Formula; Space group; Method; Remark; Result
Mo2Ir3Au3; Pmmn, #59; MACE-MPA-0 (machine-learned potential); without LO-TO splitting; highest optical phonon frequency at Γ 199 cm-1
pyrite-type GeN2; Pa-3, #205; r2SCAN; -; "lowest ω_opt(Γ) (< 0 if imaginary) 226.9 cm-1; average high-frequency dielectric constant 6.698; mean long-wavelength refractive index 2.588; optical birefringence (extraordinary minus ordinary) 0.000"